Compound & Space group & Theory & Remark & Result \\
\hline
Rh$_{2}$Cu & P$\bar{3}$m1 & r2SCAN meta-GGA & - & total magnetic moment 0.00 μB/formula unit \\
Rb$_{3}$Au$_{7}$ & Cmmm & HSEsol & - & total spin moment 0.00 μB per formula unit \\
Pt2GeP2S & Pm & HSE06 hybrid DFT & - & net magnetic moment 0.00 μB per formula unit \\
AgAuSiSe3 & Cc & r2SCAN+rVV10 & - & total spin moment per formula unit 0.00 μB \\
In2Mn2N3Cl3 & P-6m2 & HSE06 hybrid DFT & another spin order may be lower & magnetic moment 7.25 μB per formula unit \\
Rb2IrO2F4 & C2/m & DFT-LDA & other calculations of this phase find no net moment & total magnetic moment per formula unit 0.99 μB \\
Zr12Sn3RuO32 & R3m & r2SCAN meta-GGA & - & net magnetic moment 0.00 μB/formula unit \\
ZnNi5 & Cmmm & r2SCAN meta-GGA & - & magnetic moment 2.70 μB/formula unit \\
Tl3CuCd2F9 & C2/m & r2SCAN+U & - & net magnetic moment 0.00 μB/formula unit \\
Li4(O2)3 & Cc & r2SCAN meta-GGA & - & magnetic moment 1.0 μB/formula unit \\
RbCrS2 & R3m & WC & another spin order may be lower & magnetic moment 3.0 μB/formula unit \\
CoAgAl & P3m1 & DFT (PBE) & another spin order may be lower & net magnetic moment 1.10 μB/formula unit \\
Ni$_{2}$NdSbO$_{6}$ & Pnma & r2SCAN+U+rVV10 & 4f moments left out & total magnetic moment 0.00 μB/formula unit \\
KYbH$_{3}$ & Pnma & DFT (PBE) & - & net magnetic moment 0.00 μB per formula unit \\
K2Li4SrGe24P24 & P4/m & r2SCAN+rVV10 & - & total magnetic moment 0.00 μB per formula unit \\
Mn$_{3}$FePt$_{4}$ & P4/mmm & HISS & not the ground state & magnetic moment 18.30 μB/formula unit \\
Zr$_{2}$OsPtSb$_{2}$ & Pmn2$_{1}$ & r2SCAN+D3 & - & total spin moment per formula unit 0.00 μB \\
Fr2MoAgCl6 & Fm-3m & r2SCANh & other calculations of this phase find no net moment & magnetic moment per formula unit 3.0 μB \\
Gd$_{2}$ReC$_{2}$ & Pnma & r2SCAN+rVV10 & - & total magnetic moment 0.00 μB per formula unit \\
ZrPbB & R$\bar{3}$m & DFT (PBEsol) & - & net moment per formula unit 0.00 μB \\
Hf2Co7 & C2/m & HSE06 hybrid DFT & doubtful: it relaxed to a cell whose proportions differ from the given one's by over 8%; another spin order may be lower & total magnetic moment per formula unit 11.29 μB \\
ZnGa2SiP4 & I-42m & r2SCAN+rVV10 & - & net magnetic moment 0.00 μB per formula unit \\
LiUO$_{2}$(BO$_{3}$) & P1 & DFT (PBEsol) & - & net magnetic moment 0.00 μB/formula unit \\
NiAl5O9 & Cc & r2SCAN+U & the magnetic order is undecided & total magnetic moment per formula unit 1.00 μB \\
TiS & R-3m & r2SCAN meta-GGA & - & net magnetic moment 0.00 μB/formula unit \\
Sc$_{3}$Cu$_{4}$Si$_{4}$ & Immm & DFT (PBEsol) & - & magnetic moment 0.00 μB/formula unit \\
NiCo$_{2}$Se$_{4}$ & Fd$\bar{3}$m & r2SCAN meta-GGA & - & total spin moment 0.00 μB/formula unit \\
BaCO$_{3}$ & R3m & r2SCAN0 & - & magnetic moment 0.00 μB/formula unit \\
Fe$_{6}$Si$_{2}$B & P$\bar{6}$2m & DFT (PBEsol) & - & net magnetisation per formula unit 11.92 Bohr magnetons \\
W$_{2}$FeSn & I4/mmm & r2SCAN meta-GGA & - & magnetic moment 0.00 μB per formula unit \\
HfTiVSe6 & Cm & rev-vdW-DF2 & another spin order may be lower & magnetic moment 1.18 μB per formula unit \\
HfTiN$_{2}$ & R$\bar{3}$m & r2SCAN+rVV10 & - & total spin moment per formula unit 0.00 μB \\